DFT results

tetragonal Al1 Li1 Mg2 Te4 in I4̄2m
functional: the Wannier-Mott model (on r²SCAN's masses and permittivity)
remark: by the Wannier-Mott model
theoretical Eb of the optical-gap exciton: 0.11 eV